Computed values

crystal	symmetry	theory	result
Na2SrMgBi2	#115	DFT (PBEsol)	unit cell volume (6 atoms) 203.1 Å³
α-quartz SiO2	P3221	r2SCAN meta-GGA	unit cell volume 113.9 Å³; number of formula units Z 3
Fe2PtNi3	#123	PET-OMat-S (machine-learned potential)	unit cell volume (Z = 1) 72.29 Å³
CaGa2SiN4	#121	OFR2	unit cell volume 187.0 Å³; number of atoms in the cell 16